DFT results

We ran DFT-r2SCAN on Nb on Zn's site in amorphous InGaZnO4 (mean over sites, Fermi level at the valence band's top, against bcc Nb and hcp Zn) (remark: the same calculation in HSE06 failed its lab check; a learned potential made the glass) and found that its formation energy (charge +3) is -7.16 eV. We ran DFT-r2SCAN on a carbon-on-aluminum substitution (C_Al) in a-Zr–Al–O (18.2 at.% Zr, 18.2 at.% Al and 63.6 at.% O) (site average, E_F − E_V = 0, elemental references: C (graphite), Al (fcc)) (remark: the same calculation in HSE06 failed its lab check; a learned potential made the glass) and found that its formation energy (charge +1) is 3.96 eV, its formation energy (charge 0) is 7.54 eV and its formation energy (charge -1) is 9.88 eV.